DFT results

Cr3B7O13Br in F-43c | r²SCAN+U shifted to the HSE06 gap | onset of direct absorption at 10 per μm 6.31 eV | direct absorption at 589 nm 0.00 per μm | efficiency of an ideal solar cell 0.5 μm thick by direct absorption 0.0 %
K2 La1 Np1 O6 in Fm-3m | r²SCAN shifted to the HSE06 gap+SOC | onset of direct absorption at 10 per μm 4.48 eV | direct absorption at 589 nm 0.00 per μm | efficiency of an ideal solar cell 0.5 μm thick by direct absorption 2.9 %
ordered Ba0.25Ca0.75F2 in Pm-3m | r²SCAN shifted to the HSE06 gap | onset of direct absorption at 10 per μm 9.73 eV | direct absorption at 589 nm 0.00 per μm | efficiency of an ideal solar cell 0.5 μm thick by direct absorption 0.0 %
Cs2 F6 Ir1 K1 in Fm-3m | r²SCAN shifted to the HSE06 gap | onset of direct absorption at 10 per μm 8.94 eV | direct absorption at 589 nm 0.00 per μm | efficiency of an ideal solar cell 0.5 μm thick by direct absorption 0.0 %
vanadium(III) fluoride (VF3) in I41/a | r²SCAN+U shifted to the HSE06 gap | onset of direct absorption at 10 per μm 3.51 eV | direct absorption at 589 nm 0.00 per μm | efficiency of an ideal solar cell 0.5 μm thick by direct absorption 2.4 %
Ba1 Cu3 F12 Na4 in Im-3 | r²SCAN shifted to the HSE06 gap | onset of direct absorption at 10 per μm 7.71 eV | direct absorption at 589 nm 0.00 per μm | efficiency of an ideal solar cell 0.5 μm thick by direct absorption 0.0 %
LiMnIrH6 in F-43m | r²SCAN shifted to the HSE06 gap | onset of direct absorption at 10 per μm 4.60 eV | direct absorption at 589 nm 0.00 per μm | efficiency of an ideal solar cell 0.5 μm thick by direct absorption 0.0 %
Cl6 Fr2 Na1 Y1 in Fm-3m | r²SCAN+rVV10 shifted to the HSE06 gap | onset of direct absorption at 10 per μm 6.82 eV | direct absorption at 589 nm 0.00 per μm | efficiency of an ideal solar cell 0.5 μm thick by direct absorption 0.0 %